DFT results

Compound & Symmetry & Method & Remark & Result & experiment \\
\hline
Mn$_2$V & I4/mmm & r²SCAN & - & formation energy -0.16 eV/atom & - \\
ErSi (erbium monosilicide) & Cmcm & r²SCAN & - & mean interband ε2 from 800 to 2500 nm 16 & - \\
NiTe$_2$O$_5$ & Pnma & r2SCAN+U & - & energy above hull 8 meV/atom; density 5.68 g/cm³; formation energy with spin-orbit coupling -1.190 eV/atom & density 5.71 g/cm³ (single crystal) \\
Rh$_6$HfSiP$_3$ & P$\bar{6}$ & r²SCAN & - & interband ε2 (0.5 eV) 61; interband ε2 (0.75 eV) 31; interband ε2 (1 eV) 26; interband ε2 (1.25 eV) 24; interband ε2 (1.5 eV) 20; interband ε2 (2 eV) 22 & - \\
Ti$_8$Ge$_2$Sb & C2/m & r²SCAN & - & bulk modulus 121 GPa & - \\
Ta$_2$O$_9$S$_2$ & P2$_1$/c & r²SCAN & - & formation energy -2.18 eV/atom & - \\
Co$_3$Fe$_5$ & R$\bar{3}$m & r²SCAN & - & wavelength (dip in reflectance) 420 nm; reflectance (dip in reflectance) 51 % & - \\
P63/mmc Hf(0001) on P63/mmc MoSe2(0001) & - & r2SCAN+rVV10 with HSE06 band edges & this method failed a lab check: a barrier's change between two metals on one substrate & electron barrier 0.56 eV; hole barrier 0.84 eV & - \\